Cl6 In1 Np1 Rb2 [P2_1/c] was studied in r2SCAN+U, where its distance to the convex hull equals 45 meV per atom and its crystal density equals 3.53 g/cm³.
Within r2SCAN meta-GGA, Cd1 Cs1 F6 Rh1 [Imma] is found to have a distance to the convex hull of 1 meV per atom, an E_coh per atom of 3.73 eV atom⁻¹ and a crystal density of 4.84 g/cm³.